Computed values

Task: estimate the HSE06 hybrid DFT result for migration of the carbon interstitial in anatase TiO2 (charge state +4) (remark: this method missed its lab check).
Answer: Em (3D) 1.26 eV